{"formula": "Ta5ReSe3", "sg": "Pmmn, no. 59", "xc": "r2SCAN+rVV10", "unit-cell volume (18 atoms) [Å³]": 335.3}
{"formula": "BaSrSnTiO6", "sg": "Pmmm, no. 47", "xc": "SevenNet-0 (machine-learned potential)", "unit-cell volume [Å³]": 134.9, "number of formula units Z": 1}
{"formula": "MnRhB2", "sg": "P21/c", "xc": "r2SCAN", "unit-cell volume (Z = 4) [Å³]": 148.6}
{"formula": "TaSi3C4", "sg": "P3m1, no. 156", "xc": "PBE", "unit-cell volume [Å³]": 92.85, "number of formula units Z": 1}
{"formula": "Zn2SeTe", "sg": "R3m, no. 160", "xc": "PBEsol", "unit-cell volume (hexagonal axes) [Å³]": 301.8, "number of formula units Z": 3}
{"formula": "austinite CaZn(AsO4)(OH)", "xc": "r2SCAN", "unit-cell volume [Å³]": 400.7, "number of atoms in the cell": 36}
{"formula": "CsNaAg2Se2", "sg": "P-3m1, no. 164", "xc": "HSE06", "unit-cell volume [Å³]": 163.3, "number of formula units Z": 1, "volume per atom [Å³]": 27.22}
{"formula": "3R-WSe2", "xc": "GFN1-xTB (tight binding)", "remark": "doubtful: it relaxed to a cell whose proportions differ from the given one's by over 8%", "unit-cell volume (hexagonal axes) [Å³]": 168.7, "number of atoms in the cell": 9}
{"formula": "B2NAs", "sg": "R3m", "xc": "GFN1-xTB (tight binding)", "unit-cell volume (hexagonal axes, 12 atoms) [Å³]": 116.7}
{"formula": "Ni2PtPd", "sg": "P4/mmm", "xc": "MACE-MPA-0 (machine-learned potential)", "unit-cell volume [Å³]": 53.29, "number of atoms in the cell": 4}
{"formula": "MgLaRhGe2", "sg": "I-4m2, no. 119", "xc": "r2SCAN", "unit-cell volume [Å³]": 198.0, "number of atoms in the cell": 10}
{"formula": "Cd6Zn3HgSe2Te8", "sg": "Pm, no. 6", "xc": "PET-MAD-S 1.6 (machine-learned potential)", "unit-cell volume [Å³]": 637.6, "number of formula units Z": 1, "volume per atom [Å³]": 31.88}
{"formula": "Y3Sc2Ga2N7", "sg": "I4/mmm", "xc": "r2SCAN", "unit-cell volume (Z = 2) [Å³]": 351.1}
{"formula": "Mg2SnO4", "sg": "Pbam", "xc": "r2SCAN", "unit-cell volume [Å³]": 155.3, "number of formula units Z": 2}
{"formula": "LiF3", "sg": "R-3m", "xc": "PET-MAD-S 1.6 (machine-learned potential)", "unit-cell volume (hexagonal axes) [Å³]": 130.5, "number of formula units Z": 3}
{"formula": "Ta2SbO7", "sg": "Cc, no. 9", "xc": "r2SCAN+rVV10", "unit-cell volume (80 atoms) [Å³]": 969.6}
{"formula": "Na2GeTeO6", "sg": "R-3, no. 148", "xc": "r2SCAN", "unit-cell volume (hexagonal axes) [Å³]": 312.8, "number of formula units Z": 3}
{"formula": "ordered W0.5Mo0.5S2", "sg": "Cm, no. 8", "xc": "PET-OMat-S+D3(BJ) (machine-learned potential)", "unit-cell volume (24 atoms) [Å³]": 421.3}
{"formula": "Ti2Ni2Cu2InAl", "sg": "P-4m2", "xc": "PBEsol", "unit-cell volume [Å³]": 107.6, "number of atoms in the cell": 8}
{"formula": "ZrAg3Si", "sg": "Cmcm, no. 63", "xc": "r2SCAN", "unit-cell volume (Z = 32) [Å³]": 2810, "volume per atom [Å³]": 17.56}
{"formula": "Ce2W9O27", "sg": "Pmmm, no. 47", "xc": "r2SCAN", "unit-cell volume (38 atoms) [Å³]": 514.5}
{"formula": "Sn2Zn3SeTe4", "sg": "R-3m, no. 166", "xc": "r2SCAN+rVV10", "unit-cell volume (hexagonal axes) [Å³]": 759.6, "number of atoms in the cell": 30}
{"formula": "CuAsSe2", "sg": "R3m, no. 160", "xc": "AM05", "unit-cell volume (hexagonal axes, Z = 3) [Å³]": 292.6, "volume per atom [Å³]": 24.38}
{"formula": "Ba2CaMgZn2Se6", "sg": "C2/m", "xc": "SOGGA", "unit-cell volume [Å³]": 600.8, "number of atoms in the cell": 24}